With GGA-PBE, we obtain for Al5Ga3PAs7 (Cm, No. 8) a conventional cell volume (32 atoms) of 744.1 Å³ and a volume per atom of 23.25 Å³.
With GGA-PBEsol, we obtain for Li2SrCaAs2 (P-3m1) a conventional cell volume (6 atoms) of 129.1 Å³.
With r²SCAN+rVV10, we obtain for Cu5Se2S10 (P2/m, No. 10) a conventional cell volume (17 atoms) of 294.8 Å³.
With r²SCAN, we obtain for Sr7Ru2O12 (Pbam, No. 55) a conventional cell volume of 627.5 Å³ and a number of formula units Z of 2.